1. AgRh2F11 [I4/mcm]: DFT (r2SCAN) energy above the ground-state hull 48 meV per atom, atomization energy per atom 3.19 eV/atom, DOS at the Fermi level 0.52 per eV per atom, bare electronic specific heat coefficient γ 17.1 mJ/(mol K²), density 4.31 g/cc
2. InNi2Ca2 [No. 71]: DFT (r2SCAN) energy above the ground-state hull 51 meV per atom, atomization energy per atom 3.43 eV/atom, DOS at the Fermi level 0.70 per eV per atom, bare electronic specific heat coefficient γ 8.30 mJ/(mol K²), density 4.99 g/cc
3. Co2PS3 [No. 4]: DFT (r2SCAN) energy above the ground-state hull 36 meV per atom, atomization energy per atom 4.12 eV/atom, DOS at the Fermi level 0.22 per eV per atom, bare electronic specific heat coefficient γ 3.12 mJ/(mol K²), density 4.99 g/cc
4. Al2Au10Sr [No. 69]: DFT (r2SCAN) energy above the ground-state hull 4 meV per atom, atomization energy per atom 3.70 eV/atom, DOS at the Fermi level 0.26 per eV per atom, bare electronic specific heat coefficient γ 7.8 mJ/(mol K²), density 14.19 g/cc, energy of formation including the spin-orbit interaction -0.374 eV/atom
5. Ti2Te [Cmcm]: PBEsol+DMFT Sommerfeld coefficient 5.625 mJ/(mol K²)
6. a-As50Se32In10Ge8: r2SCAN+rVV10 (remark: a learned potential made the glass) vibrational entropy at 300 K 4.77 k_B per atom, zero-point vibrational energy (ZPVE) 26.9 meV per atom
7. V2CSn MAX phase [No. 194]: PBEsol+DMFT Sommerfeld coefficient 8.440 mJ/(mol K²)
8. Hg3Te2S [Cmc21]: r2SCAN+rVV10 energy above the ground-state hull 28 meV per atom, atomization energy per atom 1.88 eV/atom, DOS at the Fermi level 0.004 per eV per atom, bare electronic specific heat coefficient γ 0.048 mJ/(mol K²), density 7.84 g/cc, energy of formation including the spin-orbit interaction -0.175 eV/atom
9. Zn2YSr [No. 123]: DFT (r2SCAN) energy above the ground-state hull 113 meV per atom, atomization energy per atom 2.44 eV/atom, DOS at the Fermi level 0.56 per eV per atom, bare electronic specific heat coefficient γ 5.24 mJ/(mol K²), density 5.04 g/cc
10. layered perovskite VSr2O4, under biaxial strain of +1.5% in the (001) plane: PBEsol+DMFT Sommerfeld coefficient 37.191 mJ/(mol K²)
11. Al5Ir4Co [No. 123]: DFT (r2SCAN) energy above the ground-state hull 6 meV per atom, atomization energy per atom 6.07 eV/atom, DOS at the Fermi level 0.16 per eV per atom, bare electronic specific heat coefficient γ 3.7 mJ/(mol K²), density 12.27 g/cc, energy of formation including the spin-orbit interaction -0.927 eV/atom
12. Zn12Mg [No. 139]: DFT (r2SCAN) energy above the ground-state hull 36 meV per atom, atomization energy per atom 1.50 eV/atom, DOS at the Fermi level 0.25 per eV per atom, bare electronic specific heat coefficient γ 7.5 mJ/(mol K²), density 6.89 g/cc